Calculated properties

SrNi3Zn2 [P6/mmm], (10-10) surface; r2SCAN; NH3 dissociation barrier starting from the gas-phase molecule at the r2SCAN level: 0.00 eV; E_a(NH3* dissociation, r2SCAN): 0.30 eV; energy of the NH3 dissociation transition state with the r2SCAN functional: -0.34 eV; ΔE_ads of undissociated NH3 at the r²SCAN level: -0.65 eV; NH3 dissociated-state energy with the fragments next to each other (r2SCAN meta-GGA): -1.92 eV